DFT results

formula  space group  system  method  V/N [Å³ per atom]
ZrMg5  P2/m  -  SCAN+rVV10  21.9
KTl<sub>2</sub>CrF<sub>6</sub> (potassium thallium chromium fluoride)  Fm-3m, No. 225  -  r2SCAN+U  17.1
CsYIn<sub>2</sub>Cl<sub>6</sub> (cesium yttrium indium chloride)  R3, No. 146  -  GGA-PBEsol  34.8
intermetallic Mg<sub>2</sub>CuGa<sub>3</sub>  Pmm2, No. 25  -  r²SCAN  17.1
YRh<sub>5</sub>Sb<sub>2</sub> (yttrium rhodium antimonide)  Immm, No. 71  -  r²SCAN  18.1
AuAlSe<sub>2</sub> (gold aluminum selenide)  R-3m, No. 166  -  vdW-DF2  25.5
As<sub>4</sub>Cd<sub>2</sub>Si  I-4, No. 82  -  r²SCAN  24.2
intermetallic Mg<sub>5</sub>TiGa<sub>2</sub>  C222, No. 21  -  HSE  19.6
intermetallic MgRuCuZn  Pmmm, No. 47  (001)-plane biaxial strain: +3.6%  PET-MAD-S 1.6 (machine-learned potential)  14.1
MgHgZn<sub>2</sub>Te<sub>4</sub> (magnesium mercury zinc telluride)  P3m1, No. 156  (0001)-plane biaxial strain: -2%  HSE  30.9
Cu2CdSiSSe3  Cm  -  r²SCAN  21.5
Cu2Ag3PdSn2  Pm  -  SevenNet-0 (machine-learned potential)  17.2